According to isotropic Eliashberg theory in r²SCAN, Sc2WOs3 (P63/mmc) has a r2SCAN-based critical temperature within the isotropic Migdal–Eliashberg formalism of 6.8 K. At the isotropic Eliashberg theory in r²SCAN level, AlNbTi2C2 (#194) shows a r2SCAN-based critical temperature within the isotropic Migdal–Eliashberg formalism of 0.0 K.